Simulation summary

formula & symmetry & method & energy below which phonons contribute half of the electrical resistivity at 77 K [meV] \\
\hline
tetragonal ZrMoN & P4/nmm & r2SCAN meta-GGA & 21 \\
ScCuGe & P-62m & r2SCAN meta-GGA & 15 \\
cubic PtSbSe & P2₁3 & PBEsol with spin–orbit coupling & 9.4 \\
hexagonal LaPd₅ & P6/mmm & r2SCAN meta-GGA & 6.7 \\
tetragonal LaZn₂Al₂ & I4/mmm & r2SCAN meta-GGA & 13 \\
monoclinic Ga₂Ti₇O₆ & C2/m & r2SCAN meta-GGA & 16 \\
La3Pd4Si4 & Immm & r2SCAN meta-GGA & 11 \\
hexagonal ThCu₂ & P6/mmm & PBEsol with spin–orbit coupling & 10 \\